First-principles data

Al6NP4As (P3m1)
functional: DFT (PBEsol)
remark: doubtful: the gap is so narrow that the bands may be inverted
electron effective mass m*: 0.20 mₑ

monoclinic C2H9N11O8 (C2/c), pressure: 2 GPa
functional: r2SCAN+D3(BJ)
remark: doubtful: two programs disagree under rVV10
electron effective mass m*: 5.30 mₑ